{"formula": "La2MgZnS5", "sg": "Cmc21", "case": "at 600 K", "xc": "r²SCAN", "cubic force at classical thermal amplitudes (% of harmonic)": 26, "four-phonon percentage of the total scattering rate of heat-carrying phonons": 10, "percentage of κ_lat carried by phonon coherences": 24}